1. Ni₆Zn₅Ga (space group P2/m, No. 10): r²SCAN electrons per atom (filled shells, Ni 3d) 9.0, band centre from the Fermi level (filled shells, Ni 3d) -1.90 eV, electrons per atom (filled shells, Zn 3d) 10, band centre from the Fermi level (filled shells, Zn 3d) -7.53 eV, electrons per atom (filled shells, Ga 4s) 1.4, band centre from the Fermi level (filled shells, Ga 4s) -7.73 eV
2. NaGe₂N₃ (space group Cmc2₁, No. 36): r²SCAN electrons per atom (filled shells, Ge 4s) 0.9, band centre from the valence band top (filled shells, Ge 4s) -10.21 eV, electrons per atom (filled shells, Ge 4p) 1.3, band centre from the valence band top (filled shells, Ge 4p) -4.21 eV, electrons per atom (filled shells, N 2p) 4.4, band centre from the valence band top (filled shells, N 2p) -2.59 eV
3. KCrV₂O₇ (space group P2/c, No. 13): r2SCAN+U electrons per atom (filled shells, K 3p) 6.0, band centre from the valence band top (filled shells, K 3p) -11.96 eV, electrons per atom (filled shells, Cr 3d) 4.0, band centre from the valence band top (filled shells, Cr 3d) -2.19 eV, electrons per atom (filled shells, V 3d) 2.9, band centre from the valence band top (filled shells, V 3d) -4.06 eV
4. RaPbTeO6 (space group P312): r²SCAN electrons per atom (filled shells, Pb 6s) 0.9, band centre from the valence band top (filled shells, Pb 6s) -6.64 eV, electrons per atom (filled shells, Pb 6p) 0.9, band centre from the valence band top (filled shells, Pb 6p) -3.17 eV, electrons per atom (filled shells, Te 5s) 0.7, band centre from the valence band top (filled shells, Te 5s) -9.03 eV
5. Y₂CoIr (space group Fm3̄m, No. 225): r²SCAN electrons per atom (filled shells, Y 4d) 2.2, band centre from the Fermi level (filled shells, Y 4d) -2.30 eV, electrons per atom (filled shells, Co 3d) 7.8, band centre from the Fermi level (filled shells, Co 3d) -1.77 eV, electrons per atom (filled shells, Ir 5d) 8.1, band centre from the Fermi level (filled shells, Ir 5d) -2.57 eV
6. Zr₁₀GeSb₆ (space group P3̄1m, No. 162): r²SCAN electrons per atom (filled shells, Zr 4d) 3.3, band centre from the Fermi level (filled shells, Zr 4d) -2.18 eV, electrons per atom (filled shells, Ge 4s) 1.3, band centre from the Fermi level (filled shells, Ge 4s) -9.01 eV, electrons per atom (filled shells, Ge 4p) 3.0, band centre from the Fermi level (filled shells, Ge 4p) -2.79 eV
7. CuScSnSe3 (space group Cmcm): r²SCAN electrons per atom (filled shells, Cu 3d) 9.7, band centre from the valence band top (filled shells, Cu 3d) -2.31 eV, electrons per atom (filled shells, Sc 3d) 1.7, electrons per atom (filled shells, Sn 5s) 1.9, band centre from the valence band top (filled shells, Sn 5s) -6.11 eV, electrons per atom (filled shells, Sn 5p) 1.6
8. Th₂Tl (space group I4/mcm, No. 140): r²SCAN electrons per atom (filled shells, Tl 6p) 2.0, band centre from the Fermi level (filled shells, Tl 6p) -1.71 eV
9. La₂AuGa₁₀ (space group I4/mmm, No. 139): r²SCAN electrons per atom (filled shells, Ga 4s) 1.0, band centre from the Fermi level (filled shells, Ga 4s) -6.94 eV, electrons per atom (filled shells, Ga 4p) 2.1, band centre from the Fermi level (filled shells, Ga 4p) -3.84 eV
10. Ba₄Te₃S (space group P2/c, No. 13): r2SCAN+rVV10 electrons per atom (filled shells, Ba 5p) 6.0, band centre from the valence band top (filled shells, Ba 5p) -12.47 eV, electrons per atom (filled shells, Te 5s) 1.9, band centre from the valence band top (filled shells, Te 5s) -9.26 eV, electrons per atom (filled shells, Te 5p) 5.4, band centre from the valence band top (filled shells, Te 5p) -0.95 eV
11. YSbO₄ (space group C2/c, No. 15): r²SCAN electrons per atom (filled shells, O 2p) 5.0, band centre from the valence band top (filled shells, O 2p) -2.19 eV
12. YRh3Ge2 (space group P6/mmm): r²SCAN electrons per atom (filled shells, Ge 4p) 2.7, band centre from the Fermi level (filled shells, Ge 4p) -4.21 eV
13. RbMnInCl4 (space group P21/m): r2SCAN+U+rVV10 electrons per atom (filled shells, In 5p) 0.9, electrons per atom (filled shells, Cl 3p) 5.6, band centre from the valence band top (filled shells, Cl 3p) -2.61 eV
14. Cu₂InAlSe₂S₂ (space group C2, No. 5): r²SCAN electrons per atom (filled shells, Cu 3d) 9.8, band centre from the valence band top (filled shells, Cu 3d) -1.59 eV, electrons per atom (filled shells, In 5s) 1.0, band centre from the valence band top (filled shells, In 5s) -6.87 eV, electrons per atom (filled shells, In 5p) 1.5, electrons per atom (filled shells, Al 3p) 1.6
15. LaRuGa3 (space group Pm-3m): r²SCAN electrons per atom (filled shells, Ga 4s) 1.1, band centre from the Fermi level (filled shells, Ga 4s) -6.91 eV, electrons per atom (filled shells, Ga 4p) 1.8, band centre from the Fermi level (filled shells, Ga 4p) -3.36 eV
16. RaMn(AsO₄)₂ (space group C2/m, No. 12): r2SCAN+U electrons per atom (filled shells, O 2p) 5.0, band centre from the valence band top (filled shells, O 2p) -2.42 eV
17. Tl₄PdP₂S₈ (space group P1̄, No. 2): r2SCAN+rVV10 electrons per atom (filled shells, Tl 6s) 1.9, band centre from the valence band top (filled shells, Tl 6s) -3.99 eV, electrons per atom (filled shells, Tl 6p) 0.9, electrons per atom (filled shells, Pd 4d) 8.9, band centre from the valence band top (filled shells, Pd 4d) -2.57 eV, electrons per atom (filled shells, P 3p) 2.8
18. BaMg₂IrGa (space group P4/mmm, No. 123): r²SCAN electrons per atom (filled shells, Ba 5p) 6.0, band centre from the Fermi level (filled shells, Ba 5p) -14.33 eV, electrons per atom (filled shells, Ir 5d) 8.5, band centre from the Fermi level (filled shells, Ir 5d) -2.71 eV, electrons per atom (filled shells, Ga 4s) 1.5, band centre from the Fermi level (filled shells, Ga 4s) -6.24 eV
19. La₂MgRh₄Bi₃ (space group P4̄m2, No. 115): r²SCAN electrons per atom (filled shells, Bi 6s) 1.6, band centre from the Fermi level (filled shells, Bi 6s) -11.70 eV, electrons per atom (filled shells, Bi 6p) 3.4, band centre from the Fermi level (filled shells, Bi 6p) -3.65 eV
20. YAu₃Al (space group P2₁/m, No. 11): r²SCAN electrons per atom (filled shells, Y 4d) 2.1, band centre from the Fermi level (filled shells, Y 4d) -2.86 eV, electrons per atom (filled shells, Au 5d) 9.6, band centre from the Fermi level (filled shells, Au 5d) -5.13 eV, electrons per atom (filled shells, Al 3p) 2.5, band centre from the Fermi level (filled shells, Al 3p) -3.91 eV
21. Y₃MgPt₈ (space group R3m, No. 160): r²SCAN electrons per atom (filled shells, Y 4d) 2.1, band centre from the Fermi level (filled shells, Y 4d) -3.15 eV, electrons per atom (filled shells, Pt 5d) 9.0, band centre from the Fermi level (filled shells, Pt 5d) -3.60 eV
22. K5U2Cl12 (space group C2/m): r2SCAN+U electrons per atom (filled shells, K 3p) 6.0, band centre from the Fermi level (filled shells, K 3p) -13.97 eV, electrons per atom (filled shells, U 6d) 1.9, electrons per atom (filled shells, U 5f) 2.9, band centre from the Fermi level (filled shells, U 5f) -1.12 eV, electrons per atom (filled shells, Cl 3p) 5.5
23. hexagonal praseodymium hydroxide: r²SCAN electrons per atom (filled shells, Pr 5d) 1.2, band centre from the valence band top (filled shells, Pr 5d) -2.63 eV, electrons per atom (filled shells, O 2p) 4.9, band centre from the valence band top (filled shells, O 2p) -2.31 eV, electrons per atom (filled shells, H 1s) 0.3, band centre from the valence band top (filled shells, H 1s) -5.13 eV
24. CaCuAuP (space group P4/nmm, No. 129): r²SCAN electrons per atom (filled shells, Cu 3d) 9.7, band centre from the Fermi level (filled shells, Cu 3d) -3.19 eV, electrons per atom (filled shells, Au 5d) 9.8, band centre from the Fermi level (filled shells, Au 5d) -4.27 eV, electrons per atom (filled shells, P 3p) 4.5, band centre from the Fermi level (filled shells, P 3p) -3.04 eV